First-principles data

- Li8SnSi (space group P4/m): GGA-PBEsol unit-cell volume 163.6 Å³, number of formula units Z 1, volume per atom 16.36 Å³
- C8H22I4N2Pb (space group P21/c): r²SCAN+rVV10 unit-cell volume 962.7 Å³, number of atoms in the cell 74
- face-centered cubic Co: GGA-PBE unit-cell volume 43.93 Å³, number of atoms in the cell 4
- La2Ir4Si4ON (space group P4/mmm): GGA-PBEsol unit-cell volume (Z = 1) 190.9 Å³
- MgTlO6Br (space group P312): GGA-PBEsol unit-cell volume (9 atoms) 104.5 Å³
- La2NiPdMn2Ge4 (space group C222): MACE-MPA-0 (machine-learned potential) unit-cell volume 381.6 Å³, number of atoms in the cell 20
- Al2AsSb (space group P3m1): PET-OMat-S+D3(BJ) (machine-learned potential) unit-cell volume 103.5 Å³, number of formula units Z 1
- SiO2 (space group C2): MACE-MPA-0 (machine-learned potential) unit-cell volume 421.0 Å³, number of atoms in the cell 24, volume per atom 17.54 Å³
- Al2BP3 (space group I-4m2): PET-OMat-S (machine-learned potential) unit-cell volume (12 atoms) 211.0 Å³
- HfAg2Zn3 (space group P4/mmm): r²SCAN unit-cell volume 97.50 Å³, number of formula units Z 1
- CsRb3Cd4Cl12 (space group Pm): r²SCAN+rVV10 unit-cell volume 552.6 Å³, number of atoms in the cell 20
- WMoTe4 (space group Cmm2): LDA unit-cell volume 299.1 Å³, number of formula units Z 2
- NaZr2AsTe2 (space group R-3m): GGA-PBEsol unit-cell volume (hexagonal axes, Z = 3) 440.5 Å³, volume per atom 24.47 Å³
- Nb4AlSiC2 (space group P-6m2): r²SCAN unit-cell volume 113.9 Å³, number of atoms in the cell 8
- V8Cd (space group I4/mmm): r²SCAN unit-cell volume (18 atoms) 253.7 Å³
- MgIn3 (space group Fmmm): HSE unit-cell volume 395.4 Å³, number of formula units Z 4
- TiF4 (space group Fdd2): GGA-PBEsol unit-cell volume 522.7 Å³, number of atoms in the cell 40
- Na2CdH4 (space group Ama2): r²SCAN unit-cell volume 399.0 Å³, number of formula units Z 4
- CuAgZn6 (space group P4/mmm): r²SCAN unit-cell volume 111.6 Å³, number of atoms in the cell 8
- Hg6S4SeTe (space group P3m1): r²SCAN unit-cell volume 338.9 Å³, number of atoms in the cell 12, volume per atom 28.24 Å³
- MgSiO3 (space group Pbcn): MACE-MPA-0 (machine-learned potential) unit-cell volume 447.0 Å³, number of formula units Z 8
- Hg-1223 (HgBa2Ca2Cu3O8): GGA-PBEsol unit-cell volume (16 atoms) 235.5 Å³
- Zr4TaC5 (space group I4/m): PET-OMat-S (machine-learned potential) unit-cell volume (Z = 2) 252.5 Å³
- Li3MnAgBi2 (space group I212121): r²SCAN+rVV10 unit-cell volume (Z = 4) 591.1 Å³